Calculated properties

Mg2YNbO6 in Cc, No. 9 by MACE-MPA-0 (machine-learned potential) → volume of the unit cell (40 atoms) 542.6 Å³
VWSb2 in P-3m1, No. 164 by PBE → volume of the unit cell (Z = 1) 85.48 Å³
WSnS3Se in Imm2, No. 44 by r²SCAN → unit cell volume (24 atoms) 561.1 Å³
Pb2ZnReO6 in I4/m by PBEsol → cell volume 251.1 Å³, number of formula units Z 2, volume per atom 12.56 Å³
Ti3TeO5 in P31m, No. 157 by r2SCAN+D3(BJ)-ATM → unit cell volume (9 atoms) 150.1 Å³, volume per atom 16.67 Å³
antifluorite Mg2Si by LDA → conventional cell volume (Z = 4) 245.2 Å³
Fe2P2O7 in P21/c, No. 14 by PET-OMat-S (machine-learned potential) → volume of the unit cell (22 atoms) 253.1 Å³
niggliite (PtSn) by r²SCAN → cell volume (Z = 2) 80.92 Å³
Mg3Ru in Pm-3m, No. 221 by r²SCAN → unit cell volume 70.88 Å³, number of formula units Z 1, volume per atom 17.72 Å³
Cd3HgSb4As4 in R3m, No. 160 by PBEsol → volume of the conventional unit cell (hexagonal axes) 879.6 Å³, number of formula units Z 3
MgSn2Zn2O5 in R3m, No. 160 by HSE06 → unit cell volume (hexagonal axes, 30 atoms) 437.9 Å³, volume per atom 14.60 Å³
Ba2In2Bi2Sb in C2/m by r2SCAN+rVV10 → cell volume (Z = 2) 491.7 Å³, volume per atom 35.12 Å³
Ni3TeO6 in R3, No. 146 by B3LYP → conventional cell volume (hexagonal axes, Z = 3) 321.0 Å³
ZnGeO3 in Amm2, No. 38 by PBEsol → volume of the conventional unit cell 142.6 Å³, number of atoms in the cell 10
HfTaNi2 in P4/mmm, No. 123 by PBEsol → unit cell volume (4 atoms) 59.42 Å³
Ca10In2O13 in P-1, No. 2 by r2SCANh → unit cell volume 344.8 Å³, number of formula units Z 1